Compound & Space group & Method & Result & experiment \\
\hline
SnRb$_6$Br$_8$ & R$\bar{3}$ & r2SCAN+rVV10 & E$_{hull}$ 27 meV per atom; energy of cohesion 3.10 eV per atom; calculated density 3.71 g/cm^3; heat of formation with spin-orbit effects included -1.741 eV per atom & - \\
PuMgK$_2$Se$_4$ & P2/m & r2SCAN+rVV10 & E$_{hull}$ 15 meV per atom; energy of cohesion 3.83 eV per atom; calculated density 4.99 g/cm^3; heat of formation with spin-orbit effects included -1.567 eV per atom & - \\
PbNa$_3$F$_7$ & Cm & r²SCAN & E$_{hull}$ 3 meV per atom; energy of cohesion 3.75 eV per atom; calculated density 4.40 g/cm^3; heat of formation with spin-orbit effects included -2.616 eV per atom & - \\
GdNaCs$_2$Br$_6$ & Fm$\bar{3}$m & r2SCAN+rVV10 & E$_{hull}$ 0.0 meV per atom; energy of cohesion 3.68 eV per atom; calculated density 4.31 g/cm^3 & density = 4.19 g/cm³ \\
V$_2$CaCs$_2$O$_7$ & P2$_1$/c & r²SCAN & E$_{hull}$ 0.0 meV per atom; energy of cohesion 5.47 eV per atom; calculated density 3.90 g/cm^3 & - \\
Ba2Sr8Ni & P-1 & r²SCAN & E$_{hull}$ 15 meV per atom; energy of cohesion 2.10 eV per atom; calculated density 2.93 g/cm^3 & - \\
HgCuF$_3$ & P$\bar{1}$ & r²SCAN & E$_{hull}$ 51 meV per atom; energy of cohesion 2.99 eV per atom; calculated density 6.75 g/cm^3; heat of formation with spin-orbit effects included -1.585 eV per atom & - \\
GaNa$_4$KO$_4$ & Pbca & r²SCAN & E$_{hull}$ 0.0 meV per atom; energy of cohesion 3.64 eV per atom; calculated density 3.04 g/cm^3 & - \\
YFrS$_4$ & P4/nbm & r2SCAN+rVV10 & E$_{hull}$ 0.0 meV per atom; calculated density 4.72 g/cm^3; heat of formation with spin-orbit effects included -1.444 eV per atom & - \\
MoAg$_2$Te$_4$O$_{12}$ & C2/c & r²SCAN & E$_{hull}$ 0.0 meV per atom; energy of cohesion 4.03 eV per atom; calculated density 5.96 g/cm^3; heat of formation with spin-orbit effects included -1.144 eV per atom & - \\
RaSiO$_4$H$_2$ & P2$_1$/c & r²SCAN & E$_{hull}$ 8 meV per atom; energy of cohesion 5.14 eV per atom; calculated density 5.11 g/cm^3; heat of formation with spin-orbit effects included -2.366 eV per atom & - \\
BaTa(PO4)2 & C2/m & r²SCAN & E$_{hull}$ 72 meV per atom; energy of cohesion 6.10 eV per atom; calculated density 4.81 g/cm^3; heat of formation with spin-orbit effects included -2.805 eV per atom & - \\